First-principles data

With DFT-r2SCAN, we obtain for copper zinc silicon selenide (Cu2ZnSiSe4) (No. 82) a vibrational entropy (50 K) of 36.0 J/(mol K), a vibrational entropy (100 K) of 101.6 J/(mol K), a vibrational entropy (200 K) of 206.4 J/(mol K), a vibrational entropy (298 K) of 278.4 J/(mol K), a vibrational entropy (600 K) of 412.0 J/(mol K) and a vibrational entropy (1000 K) of 512.8 J/(mol K).
With DFT-r2SCAN, we obtain for Sr2Cu(PO4)2 (No. 12) a vibrational entropy (50 K) of 20 J/(mol K), a vibrational entropy (100 K) of 72 J/(mol K), a vibrational entropy (200 K) of 170 J/(mol K), a vibrational entropy (298 K) of 252 J/(mol K), a vibrational entropy (600 K) of 432 J/(mol K) and a vibrational entropy (1000 K) of 584 J/(mol K).
Calculations on stannite CZGeS (Cu2ZnGeS4) (No. 121) with DFT-r2SCAN yield a vibrational entropy (50 K) of 25.6 J/(mol K), a vibrational entropy (100 K) of 77.6 J/(mol K), a vibrational entropy (200 K) of 169.6 J/(mol K), a vibrational entropy (298 K) of 238.4 J/(mol K), a vibrational entropy (600 K) of 369.6 J/(mol K) and a vibrational entropy (1000 K) of 470.4 J/(mol K).
With DFT-r2SCAN, we obtain for Ni5Ge3 (No. 15) a vibrational entropy (50 K) of 22.4 J/(mol K), a vibrational entropy (100 K) of 80.0 J/(mol K), a vibrational entropy (200 K) of 183.2 J/(mol K), a vibrational entropy (298 K) of 254.4 J/(mol K), a vibrational entropy (600 K) of 388.8 J/(mol K) and a vibrational entropy (1000 K) of 489.6 J/(mol K).
With DFT-r2SCAN, we obtain for Y3Rh3Ga8 (No. 71) a vibrational entropy (50 K) of 46 J/(mol K), a vibrational entropy (100 K) of 169 J/(mol K), a vibrational entropy (200 K) of 365 J/(mol K), a vibrational entropy (298 K) of 494 J/(mol K), a vibrational entropy (600 K) of 732 J/(mol K) and a vibrational entropy (1000 K) of 910 J/(mol K).
With r²SCAN+rVV10, we obtain for RbCu3Se2 (P-3m1) a vibrational entropy (50 K) of 50.4 J/(mol K), a vibrational entropy (100 K) of 114.0 J/(mol K), a vibrational entropy (200 K) of 200.4 J/(mol K), a vibrational entropy (298 K) of 256.2 J/(mol K), a vibrational entropy (600 K) of 358.2 J/(mol K) and a vibrational entropy (1000 K) of 434.4 J/(mol K).
Calculations on manganous carbonate (MnCO3) (No. 13) with r²SCAN+U yield a vibrational entropy (50 K) of 5.0 J/(mol K), a vibrational entropy (100 K) of 22.5 J/(mol K), a vibrational entropy (200 K) of 58.5 J/(mol K), a vibrational entropy (298 K) of 87.5 J/(mol K), a vibrational entropy (600 K) of 151.5 J/(mol K) and a vibrational entropy (1000 K) of 207.5 J/(mol K). In the lab, MnCO3 (rhodochrosite, R-3c) shows a standard entropy of 23.9 cal/(mol K) (298.15 K).
With r²SCAN+U+rVV10, we obtain for SnMoO2 (P2/c) a vibrational entropy (50 K) of 12.0 J/(mol K), a vibrational entropy (100 K) of 33.2 J/(mol K), a vibrational entropy (200 K) of 70.8 J/(mol K), a vibrational entropy (298 K) of 101.2 J/(mol K), a vibrational entropy (600 K) of 163.6 J/(mol K) and a vibrational entropy (1000 K) of 213.2 J/(mol K).
With r²SCAN+rVV10, we obtain for Ge8Te7Se (R3m) a vibrational entropy (50 K) of 117 J/(mol K), a vibrational entropy (100 K) of 302 J/(mol K), a vibrational entropy (200 K) of 549 J/(mol K), a vibrational entropy (298 K) of 702 J/(mol K), a vibrational entropy (600 K) of 978 J/(mol K) and a vibrational entropy (1000 K) of 1181 J/(mol K).
Calculations on Sm3AgSiS7 (No. 173) with DFT-r2SCAN yield a vibrational entropy (50 K) of 38 J/(mol K), a vibrational entropy (100 K) of 120 J/(mol K), a vibrational entropy (200 K) of 263 J/(mol K), a vibrational entropy (298 K) of 365 J/(mol K), a vibrational entropy (600 K) of 562 J/(mol K) and a vibrational entropy (1000 K) of 713 J/(mol K).
With DFT-r2SCAN, we obtain for monoclinic tin difluoride (SnF2) a vibrational entropy (50 K) of 16.5 J/(mol K), a vibrational entropy (100 K) of 40.5 J/(mol K), a vibrational entropy (200 K) of 78.0 J/(mol K), a vibrational entropy (298 K) of 104.4 J/(mol K), a vibrational entropy (600 K) of 154.2 J/(mol K) and a vibrational entropy (1000 K) of 191.7 J/(mol K). Experimentally, it has a standard entropy of 96.2 J/(mol K) (298.15 K).
With r²SCAN+rVV10, we obtain for AgCuSb2Se4 (No. 5) a vibrational entropy (50 K) of 70.4 J/(mol K), a vibrational entropy (100 K) of 160.0 J/(mol K), a vibrational entropy (200 K) of 281.6 J/(mol K), a vibrational entropy (298 K) of 357.6 J/(mol K), a vibrational entropy (600 K) of 494.4 J/(mol K) and a vibrational entropy (1000 K) of 596.0 J/(mol K).
With r²SCAN+U, we obtain for CsCrV2O7 (No. 13) a vibrational entropy (50 K) of 19 J/(mol K), a vibrational entropy (100 K) of 58 J/(mol K), a vibrational entropy (200 K) of 141 J/(mol K), a vibrational entropy (298 K) of 213 J/(mol K), a vibrational entropy (600 K) of 373 J/(mol K) and a vibrational entropy (1000 K) of 505 J/(mol K).
With r²SCAN+rVV10, we obtain for Tl(NH3)2Cl (No. 15) a vibrational entropy (50 K) of 44 J/(mol K), a vibrational entropy (100 K) of 91 J/(mol K), a vibrational entropy (200 K) of 162 J/(mol K), a vibrational entropy (298 K) of 213 J/(mol K), a vibrational entropy (600 K) of 318 J/(mol K) and a vibrational entropy (1000 K) of 409 J/(mol K).
With DFT-r2SCAN, we obtain for Ba3Pt2O9 (No. 167) a vibrational entropy (50 K) of 42 J/(mol K), a vibrational entropy (100 K) of 119 J/(mol K), a vibrational entropy (200 K) of 255 J/(mol K), a vibrational entropy (298 K) of 361 J/(mol K), a vibrational entropy (600 K) of 580 J/(mol K) and a vibrational entropy (1000 K) of 752 J/(mol K).
With r²SCAN+U+rVV10, we obtain for CsTiCl3 (C2/m) a vibrational entropy (50 K) of 33.0 J/(mol K), a vibrational entropy (100 K) of 79.0 J/(mol K), a vibrational entropy (200 K) of 148.0 J/(mol K), a vibrational entropy (298 K) of 194.0 J/(mol K), a vibrational entropy (600 K) of 278.5 J/(mol K) and a vibrational entropy (1000 K) of 342.0 J/(mol K).
With DFT-r2SCAN, we obtain for SrIr2O6 (No. 162) a vibrational entropy (50 K) of 18.0 J/(mol K), a vibrational entropy (100 K) of 54.0 J/(mol K), a vibrational entropy (200 K) of 124.2 J/(mol K), a vibrational entropy (298 K) of 185.4 J/(mol K), a vibrational entropy (600 K) of 319.5 J/(mol K) and a vibrational entropy (1000 K) of 429.3 J/(mol K).
Calculations on B2 ErZn with DFT-r2SCAN yield a vibrational entropy (50 K) of 15.0 J/(mol K), a vibrational entropy (100 K) of 39.2 J/(mol K), a vibrational entropy (200 K) of 70.4 J/(mol K), a vibrational entropy (298 K) of 89.8 J/(mol K), a vibrational entropy (600 K) of 124.2 J/(mol K) and a vibrational entropy (1000 K) of 149.6 J/(mol K).
With DFT-r2SCAN, we obtain for EuIr2P2 (No. 154) a vibrational entropy (50 K) of 18.5 J/(mol K), a vibrational entropy (100 K) of 55.0 J/(mol K), a vibrational entropy (200 K) of 113.5 J/(mol K), a vibrational entropy (298 K) of 155.5 J/(mol K), a vibrational entropy (600 K) of 237.5 J/(mol K) and a vibrational entropy (1000 K) of 300.0 J/(mol K).
With DFT-r2SCAN, we obtain for BaSbAsO6 (No. 149) a vibrational entropy (50 K) of 16.2 J/(mol K), a vibrational entropy (100 K) of 48.6 J/(mol K), a vibrational entropy (200 K) of 114.3 J/(mol K), a vibrational entropy (298 K) of 171.9 J/(mol K), a vibrational entropy (600 K) of 303.3 J/(mol K) and a vibrational entropy (1000 K) of 411.3 J/(mol K).
Calculations on Hf2CP (No. 194) with DFT-r2SCAN yield a vibrational entropy (50 K) of 7.2 J/(mol K), a vibrational entropy (100 K) of 27.6 J/(mol K), a vibrational entropy (200 K) of 67.2 J/(mol K), a vibrational entropy (298 K) of 98.4 J/(mol K), a vibrational entropy (600 K) of 161.6 J/(mol K) and a vibrational entropy (1000 K) of 211.2 J/(mol K).
With r²SCAN+rVV10, we obtain for digallium pentatelluride (Ga2Te5) (No. 12) a vibrational entropy (50 K) of 60.2 J/(mol K), a vibrational entropy (100 K) of 137.9 J/(mol K), a vibrational entropy (200 K) of 243.6 J/(mol K), a vibrational entropy (298 K) of 310.1 J/(mol K), a vibrational entropy (600 K) of 429.8 J/(mol K) and a vibrational entropy (1000 K) of 518.7 J/(mol K).
With r²SCAN+rVV10, we obtain for Ba4BiAsO (No. 107) a vibrational entropy (50 K) of 73.5 J/(mol K), a vibrational entropy (100 K) of 158.2 J/(mol K), a vibrational entropy (200 K) of 264.6 J/(mol K), a vibrational entropy (298 K) of 331.1 J/(mol K), a vibrational entropy (600 K) of 450.8 J/(mol K) and a vibrational entropy (1000 K) of 539.7 J/(mol K).
With DFT-r2SCAN, we obtain for Fe2VGa (No. 225) a vibrational entropy (50 K) of 4.4 J/(mol K), a vibrational entropy (100 K) of 24.4 J/(mol K), a vibrational entropy (200 K) of 70.4 J/(mol K), a vibrational entropy (298 K) of 105.2 J/(mol K), a vibrational entropy (600 K) of 171.6 J/(mol K) and a vibrational entropy (1000 K) of 221.6 J/(mol K).
With DFT-r2SCAN, we obtain for Ni4B3 (No. 62) a vibrational entropy (50 K) of 4.9 J/(mol K), a vibrational entropy (100 K) of 26.6 J/(mol K), a vibrational entropy (200 K) of 82.6 J/(mol K), a vibrational entropy (298 K) of 130.9 J/(mol K), a vibrational entropy (600 K) of 236.6 J/(mol K) and a vibrational entropy (1000 K) of 321.3 J/(mol K). Experiment gives it a standard entropy of 110.1 J/(mol K) (orthorhombic, 298 K).
With DFT-r2SCAN, we obtain for dilithium tetraborate (Li2B4O7) (No. 110) a vibrational entropy (50 K) of 6 J/(mol K), a vibrational entropy (100 K) of 26 J/(mol K), a vibrational entropy (200 K) of 82 J/(mol K), a vibrational entropy (298 K) of 139 J/(mol K), a vibrational entropy (600 K) of 291 J/(mol K) and a vibrational entropy (1000 K) of 434 J/(mol K). In the lab, it shows a standard entropy of 156 J/(mol K) (298 K).
Calculations on LiBeN (No. 14) with DFT-r2SCAN yield a vibrational entropy (50 K) of 0.3 J/(mol K), a vibrational entropy (100 K) of 3.0 J/(mol K), a vibrational entropy (200 K) of 15.3 J/(mol K), a vibrational entropy (298 K) of 29.7 J/(mol K), a vibrational entropy (600 K) of 68.4 J/(mol K) and a vibrational entropy (1000 K) of 102.9 J/(mol K).
Calculations on BaIn2P2 (No. 194) with r²SCAN+rVV10 yield a vibrational entropy (50 K) of 25.5 J/(mol K), a vibrational entropy (100 K) of 68.5 J/(mol K), a vibrational entropy (200 K) of 135.0 J/(mol K), a vibrational entropy (298 K) of 180.5 J/(mol K), a vibrational entropy (600 K) of 264.5 J/(mol K) and a vibrational entropy (1000 K) of 327.5 J/(mol K).
Calculations on Sr2CoGe2O7 (P-421m) with r²SCAN+U yield a vibrational entropy (50 K) of 26 J/(mol K), a vibrational entropy (100 K) of 85 J/(mol K), a vibrational entropy (200 K) of 193 J/(mol K), a vibrational entropy (298 K) of 277 J/(mol K), a vibrational entropy (600 K) of 457 J/(mol K) and a vibrational entropy (1000 K) of 602 J/(mol K).
Calculations on TmPS (Pnma) with DFT-r2SCAN yield a vibrational entropy (50 K) of 7.5 J/(mol K), a vibrational entropy (100 K) of 25.8 J/(mol K), a vibrational entropy (200 K) of 60.6 J/(mol K), a vibrational entropy (298 K) of 86.1 J/(mol K), a vibrational entropy (600 K) of 135.6 J/(mol K) and a vibrational entropy (1000 K) of 173.1 J/(mol K).
Calculations on antimony(III) sulfide (Sb2S3) (No. 12) with r²SCAN+rVV10 yield a vibrational entropy (50 K) of 28.0 J/(mol K), a vibrational entropy (100 K) of 69.0 J/(mol K), a vibrational entropy (200 K) of 133.5 J/(mol K), a vibrational entropy (298 K) of 178.5 J/(mol K), a vibrational entropy (600 K) of 262.5 J/(mol K) and a vibrational entropy (1000 K) of 325.0 J/(mol K). Measurements on Sb2S3 (phase not stated) find a standard entropy of 182 J/(mol K) (298 K, black form).
With DFT-r2SCAN, we obtain for Sr3Cu2Fe2O5S2 (No. 139) a vibrational entropy (50 K) of 39 J/(mol K), a vibrational entropy (100 K) of 125 J/(mol K), a vibrational entropy (200 K) of 277 J/(mol K), a vibrational entropy (298 K) of 391 J/(mol K), a vibrational entropy (600 K) of 616 J/(mol K) and a vibrational entropy (1000 K) of 791 J/(mol K).